formula, space group, theory, result
FeLi3O5Si, #5, r²SCAN+U, conventional cell volume 325.2 Å³; number of atoms in the cell 40
ScZrGe2, Cmcm, r2SCAN, conventional cell volume 317.4 Å³; number of formula units Z 4